Computed values

DFT (r2SCAN) run on LuRhO3 perovskite finished: net magnetic moment = 0.0 μB/atom
DFT (r2SCAN) run on Mn5Ga2B2 (Cmce) finished: net magnetic moment = 0.0 μB/atom
DFT (LDA) run on MoCo2Pt, slab cut parallel to the (100) plane, ~7 Å thick finished: net magnetic moment = 0.3 μB/atom
r²SCAN+U+rVV10 run on Na2PbMnBr6 (R3, No. 146) finished: net magnetic moment = 0.0 μB/atom
DFT (r2SCAN) run on Mo2PtCo5 (Amm2, No. 38) finished: net magnetic moment = 0.5 μB/atom
r²SCANh run on Tl2Cu7Mg16Al7Se32 (Amm2) finished: net magnetic moment = 0.0 μB/atom
DFT (r2SCAN) run on Hf3Rh2C2 (I4/mmm, No. 139) finished: net magnetic moment = 0.0 μB/atom
r²SCAN+rVV10 run on CaFe4B4 (P42/n, No. 86) finished: net magnetic moment = 0.0 μB/atom
DFT (r2SCAN) run on Ti2Cd4N (P-3m1, No. 164) finished: net magnetic moment = 0.0 μB/atom
DFT (r2SCAN) run on Li4PaS5 (I4/m, No. 87) finished: net magnetic moment = 0.1 μB/atom
r²SCAN+rVV10 run on Tl4RaSe7 (Pmn21, No. 31) finished: net magnetic moment = 0.0 μB/atom
DFT (r2SCAN) run on LuPdSn (F-43m, No. 216) finished: net magnetic moment = 0.0 μB/atom